DFT results

1. tetragonal Pt2Ru4Zr3Hf2 in I4/mmm, No. 139: r²SCAN magnetic moment per formula unit 0.00 μB
2. LiNbO2 in P63/mmc: r²SCAN magnetic moment per formula unit 0.00 μB
3. orthorhombic Ti5Co6Ta in Cmmm, No. 65: LDA (remark: doubtful) magnetic moment per formula unit 0.00 μB
4. trigonal CdMnPI in P3m1, No. 156: r2SCAN+rVV10 (remark: another spin order may be lower) magnetic moment per formula unit 4.49 μB
5. cubic CoRhMnGe in F-43m, No. 216: AM05 magnetic moment per formula unit 4.98 μB
6. orthorhombic Rh3IrMn2Ta2 in Fmmm, No. 69: HSE06 (remark: doubtful: it relaxed to a cell whose proportions differ from the given one's by over 8%; another spin order may be lower) magnetic moment per formula unit 7.94 μB
7. orthorhombic GdOF in Cmme, No. 67: r²SCAN magnetic moment per formula unit 0.00 μB
8. 1T-CrTe2: revPBE+D3 (remark: D3 may have made this false) magnetic moment per formula unit 2.39 μB
9. Cs3Sc2NpTe6 in C2/m: r2SCAN+rVV10 magnetic moment per formula unit 0.00 μB
10. monoclinic RuLi2O3 in C2/c, No. 15: r²SCAN magnetic moment per formula unit 2.00 μB
11. orthorhombic PdCsTe in Pnma, No. 62: r²SCAN magnetic moment per formula unit 0.00 μB
12. tetragonal NiCeSi in I4_1md, No. 109: r²SCAN magnetic moment per formula unit 0.59 μB
13. cubic InMn3C in Pm-3m, No. 221: PBEsol (remark: other calculations of this phase find no net moment) magnetic moment per formula unit 4.25 μB
14. W4CoNiB4 in Pmmm: r²SCAN magnetic moment per formula unit 0.00 μB
15. monoclinic Tc2P3 in C2/m, No. 12: r²SCAN magnetic moment per formula unit 0.00 μB
16. Fe2PtGe in F-43m: r²SCAN magnetic moment per formula unit 5.69 μB
17. cubic Eu6Mg23C in Fm-3m, No. 225: PBE+U (remark: another spin order may be lower) magnetic moment per formula unit 43.68 μB
18. cubic Ru2SrBaO6 in Fm-3m, No. 225: HSE06 (remark: another spin order may be lower) magnetic moment per formula unit 4.34 μB
19. benitoite-type BaSi4O9: r2SCAN+rVV10 magnetic moment per formula unit 0.00 μB
20. tetragonal ZnNa2GeSe4 in I-4, No. 82: r2SCAN+rVV10 magnetic moment per formula unit 0.00 μB
21. Nb2MoCo in P4/mmm: r²SCAN magnetic moment per formula unit 1.38 μB
22. CeTiB4 in P6/mmm: r²SCAN magnetic moment per formula unit 0.00 μB
23. RbF3 in I4/mcm: r2SCAN+rVV10 magnetic moment per formula unit 0.00 μB
24. WTiV2O8 in Cm: r²SCAN (remark: another spin order may be lower) magnetic moment per formula unit 4.00 μB
25. orthorhombic Al2GaAsSe3 in Pmm2, No. 25: r2SCAN+rVV10 magnetic moment per formula unit 0.00 μB
26. orthorhombic perovskite CaKCl3: r²SCAN magnetic moment per formula unit 0.00 μB
27. SiC in I4cm: HSE06 magnetic moment per formula unit 0.00 μB
28. cubic AlCo2Mo in Fm-3m, No. 225: r²SCAN magnetic moment per formula unit 2.99 μB
29. Eu3GdO4Cl4 in Pmm2: r²SCAN magnetic moment per formula unit 25.00 μB
30. tetragonal Ga2CoMgBa in P4/mmm, No. 123: r²SCAN magnetic moment per formula unit 0.91 μB
31. monoclinic GeMoSe5 in P2_1/c, No. 14: r2SCAN+rVV10 magnetic moment per formula unit 0.00 μB
32. orthorhombic CuC2N3 in Cmcm, No. 63: rev-vdW-DF2 magnetic moment per formula unit 0.00 μB